Simulation summary

According to WC, O3-NaRhO2 [R-3m] (-4.5% biaxial strain in the (0001) plane, other dimensions held) has a reciprocal of the direction-averaged inverse hole effective mass of 2.841 m_e, a strain energy of 54.92 meV atom⁻¹ and an average in-plane stress (σxx + σyy)/2 (tensile > 0) of -19.70 GPa.

At the r2SCAN meta-GGA level, Sc6PuO12 [R-3] (remark: the magnetic order is undecided) shows a maximum atomic magnetic moment μ_max of 2.01 Bohr magnetons, a saturation magnetic polarisation Js of 0.10 T and a FM stabilisation energy against the most favourable competing order of 0.0 meV per magnetic atom.

At the HSE06@PBE level, tetragonal ordered BeSe0.5S0.5 [P-4m2] shows a calculated electronic band gap of 3.35 eV.

According to revTPSS, MoAg [Pmma] (on the lattice of MoIr) has a density of states within about 0.2 eV of the Fermi energy of 0.671 states/eV per atom and an average Fermi velocity of 4.671 10⁵ m/s.

According to r2SCAN, for the best-conducting or the mean polarisation, cubic Li2CuSi [F-43m] has an Epl of the lowest plasmon mode (best-conducting or average polarization) of 2.43 eV.

At the r2SCAN meta-GGA level, tetragonal CsCuF3 [I4/mcm] shows a maximum atomic magnetic moment μ_max of 0.76 Bohr magnetons and a saturation magnetic polarisation Js of 0.14 T.

At the PET-OMAD-S+D3(BJ) (machine-learned potential) level, a nanosheet of bulk Janus 3R-MoSSe (4 layers) shows a cleaving energy of 0.93 J/m2.

According to DFT (PBEsol), Cu3Au-type HfRh3 (-3.6% biaxial strain in the (001) plane, other dimensions held) has a density of states within about 0.2 eV of the Fermi energy of 0.786 states/eV per atom, an average Fermi velocity of 4.759 10⁵ m/s, a free-carrier plasma energy averaged over all directions of 6.491 eV, an ωp (basal plane) of 6.598 eV, a free-carrier plasma energy in the c direction of 6.273 eV and a direction-averaged ρλ of 6.918 10⁻¹⁶ Ω m².

At the DFT (PBE) level, trigonal ZrBr (zirconium monobromide) [P-3m1] shows a theoretical density of 5.12 g/cm3, an energy above the convex hull of competing phases of 67 meV atom⁻¹, a cohesive energy of the solid of 4.74 eV atom⁻¹ and a density of states at the Fermi energy of 0.76 per eV per atom.

At the r2SCAN meta-GGA level, rhombohedral Fe2(NH3)2N3H3 [R32] shows a V/N of 9.4 Å^3/atom.

At the r2SCAN meta-GGA level, NaCuSe [P63/mmc] shows a clamped-ion permittivity ε∞ computed with the r2SCAN functional of 7.80.

At the r2SCAN meta-GGA level, tetragonal ZrH (zirconium monohydride) [P4/nmm] shows a net magnetization of 0.00 μ_B/atom.

According to DFT (PBE), hexagonal InAl2N3 [P6_3mc] has a reciprocal of the direction-averaged inverse hole effective mass of 0.720 m_e.

According to r2SCAN+rVV10, matlockite-type bismuthyl iodide (remark: without LO-TO splitting) has a highest Γ-point phonon frequency of 448 cm⁻¹.

At the DFT (PBE) level, B2 TiRu [Pm-3m] (remark: without LO-TO splitting) shows a highest Γ-point phonon frequency of 217 cm⁻¹.

According to Boltzmann equation in r2SCAN, rhombohedral Cs3Ag3P2 [R-3m] (temperature: 300) has an average lattice thermal conductivity at room temperature from the Boltzmann transport equation with r2SCAN of 0.62 W/m·K, a r2SCAN BTE phonon thermal conductivity κph in the direction of poorest heat conduction at room temperature of 0.56 W/m·K and a κL,max/κL,min at room temperature (r2SCAN, BTE) of 1.17.

According to DFT (PBE), orthorhombic NiBe2B2 [Pmmn] has a theoretical density of 3.86 g/cm3, a cohesive energy of the solid of 4.82 eV atom⁻¹ and a density of states at the Fermi energy of 0.25 per eV per atom.

According to DFT-LDA, hexagonal RbSnAs [P6_3mc] has a C13 of 18.36 GPa, a C33 of 48.15 GPa, a C44 of 19.60 GPa, a Poisson's ratio (Voigt–Reuss–Hill average) of 0.246, a longitudinal acoustic velocity (polycrystalline average) of 3.381 km s⁻¹ and an aggregate shear-wave velocity VS of 1.963 km s⁻¹.

According to r2SCAN+rVV10, NbSe2Cl2 [C2/m] has an energy cost of exfoliation per unit area (ΔE_exf) of 14.9 meV/Å².

At the self-consistent phonons (a learned potential corrected by r2SCAN+rVV10, on DFT's structure as the potential relaxed it when warm) level, K2Na2BaSb2 [R-3m] (temperature: 300) shows a static ω_min in the supercell (SCPH, r2SCAN-corrected ML potential, T = 300 K) of 22 cm⁻¹, a static-limit frequency of the lowest-lying mode that doubles the unit cell, from SCPH at room temperature with a machine-learned potential corrected to the r2SCAN level of 23 cm⁻¹, a static ω(Γ) of the lowest optical branch at room temperature (SCPH, ML potential corrected to r2SCAN) of 59 cm⁻¹, an anharmonicity measure σ including zero-point motion at room temperature from SCPH with an r2SCAN-corrected potential of 0.28, a volume at room temperature from SCPH with an r2SCAN-corrected machine-learned potential of 36.04 Å^3/atom and a vibrational free energy F_vib at room temperature (SCPH, r²SCAN-corrected ML potential) of -62.9 meV atom⁻¹.

According to r2SCAN meta-GGA, Pd2PtH2 [Imm2] has a V/N of 10.5 Å^3/atom.

At the r2SCAN+rVV10 level, Cd(OH)Cl [P63mc] shows a theoretical density of 4.65 g/cm3, an energy above the convex hull of competing phases of -36 meV atom⁻¹ and a cohesive energy of the solid of 3.29 eV atom⁻¹.

According to r2SCAN meta-GGA, LiNiBi [F-43m] has a net magnetization of 0.00 μ_B/atom.

At the DFT (PBE) level, orthorhombic MoFeSi [Cmcm] shows a net magnetization of 0.40 μ_B/atom.

According to r2SCAN meta-GGA, Hf2AlH [I4/mcm] has a theoretical density of 10.30 g/cm3, an energy above the convex hull of competing phases of -35 meV atom⁻¹, a cohesive energy of the solid of 5.17 eV atom⁻¹ and a density of states at the Fermi energy of 0.36 per eV per atom.

At the DFT-LDA level, a nanosheet of trigonal GeSSe [P3m1] (3 layers) shows a cleaving energy of 0.20 J/m2.

According to DFT (PBE), CdCr2O5 [C2/c] has a theoretical density of 5.11 g/cm3, a cohesive energy of the solid of 4.73 eV atom⁻¹ and a density of states at the Fermi energy of 0.22 per eV per atom.

According to r2SCAN+rVV10, Na2LiBi [P63/mmc] has a theoretical density of 4.05 g/cm3, an energy above the convex hull of competing phases of 1 meV atom⁻¹ and a cohesive energy of the solid of 2.15 eV atom⁻¹.

According to the Bethe-Salpeter equation (on r2SCAN's bands), La2MgO4 [Cmce] (gap: HSE06) has a Bethe-Salpeter binding energy Eb of the first singlet exciton of 0.392 eV, a splitting between the lowest singlet and the first non-dark singlet of 0.000 meV and an energy of the lowest singlet exciton relative to the lowest triplet of 14.3 meV.

According to r2SCAN+rVV10, rhombohedral NaBiMn2O6 [R3] has a shear modulus G of 55 GPa and a Young's modulus E of 141 GPa.

At the r2SCAN+rVV10 level, tetragonal KLiMg2As2 [P4/nmm] shows a V/N of 23.0 Å^3/atom.

At the DFT (PBE) level, hexagonal W2BSi [P-6m2] (on the lattice of W2CSi) shows a density of states within about 0.2 eV of the Fermi energy of 0.699 states/eV per atom and an average Fermi velocity of 3.489 10⁵ m/s.